We ran DFT (r2SCAN) on Cr2 O11 Ta2 [R-3m] and found that its theoretical band gap is 2.19 eV.

We ran hybrid DFT (HSE06) on In1 O4 Ta1 [Cmmm] and found that its theoretical band gap is 4.10 eV.

When HfSn2 [Fddd] is calculated with hybrid DFT (HSE06), the theoretical band gap is 0.00 eV.

We ran hybrid DFT (HSE06) on Ag4 Lu1 S8 Sc3 [P3m1] and found that its theoretical band gap is 2.63 eV.

When Cr3 N2 [R-3m] (-0.8% uniaxial strain along [1-100]) is calculated with DFT (r2SCAN), the theoretical band gap is 0.00 eV.

When Y3AsSe2 [Immm] is calculated with hybrid DFT (HSE06), the theoretical band gap is 0.00 eV.

When Ir2Rh4Al3Ga3 [Pmmm] is calculated with DFT (PBEsol), the theoretical band gap is 0.00 eV.

We ran DFT (r2SCAN) on O5 Rb1 Sb1 Si1 [Pna21] and found that its theoretical band gap is 3.82 eV.

We ran AM05 on KCuSe [Cmcm] (on the lattice of KCuS) and found that its theoretical band gap is 1.63 eV.

When La1 Ni1 P2 Rh1 [I-4m2] is calculated with hybrid DFT (HSE06), the theoretical band gap is 0.00 eV.

When Na4TlCe3S8 [R-3m] is calculated with hybrid DFT (HSE06), the theoretical band gap is 0.00 eV.

When Nb1 O6 Pb1 Ta1 [P1] is calculated with hybrid DFT (HSE06), the theoretical band gap is 4.01 eV.

We ran DFT (r2SCAN) on Al1 Ga1 In2 N4 [P-42m] (-2% biaxial strain in the (001) plane) and found that its theoretical band gap is 1.19 eV.

We ran hybrid DFT (HSE06) on V3Ag [Cmmm] and found that its theoretical band gap is 0.00 eV.

When CsK2TeF [P4/mmm] is calculated with hybrid DFT (HSE06), the theoretical band gap is 2.89 eV.

We ran hybrid DFT (HSE06) on Lu1 Mo1 O4 [C2/c] and found that its theoretical band gap is 1.52 eV.

We ran hybrid DFT (HSE06) on Au3 Cr1 [Pm-3m] (-2% biaxial strain in the (001) plane) and found that its theoretical band gap is 0.00 eV.

We ran r²SCAN+U+rVV10 on Br8 Na1 V2 [C2/m] and found that its theoretical band gap is 0.00 eV.

We ran G0W0 with spin-orbit coupling on S1 Se1 Si1 [P21/c] and found that its theoretical band gap is 4.25 eV.

When Mo7Mn [R-3m] is calculated with DFT (r2SCAN), the theoretical band gap is 0.00 eV.

Experiment gives SiO2 (phase not stated) a band gap of 8.8 eV (approximate value). We ran GW (G₀W₀@PBE) on SiO2 [P6222] and found that its theoretical band gap is 8.74 eV.

When MgPd4O8 [R-3m] is calculated with HSE03+SOC (remark: doubtful), the theoretical band gap is 0.77 eV.

We ran hybrid DFT (HSE06) on Co1 Cr1 O4 [Cmcm] and found that its theoretical band gap is 2.60 eV.

We ran TPSS on Bi1 Ni6 Ti1 [P4/mmm] and found that its theoretical band gap is 0.00 eV.